DFT results

With RPBE, we obtain for the (100) surface plane of olivine cobalt(II) orthosilicate a RPBE-calculated carbon adsorption energy ΔE_C* of 3.97 eV. Calculations on the (010) surface plane of InGa<sub>2</sub>Sb<sub>3</sub> (space group Cc, no. 9) with RPBE (remark: relaxed again to a volume 9% larger than its try's) yield a RPBE-calculated carbon adsorption energy ΔE_C* of 4.64 eV.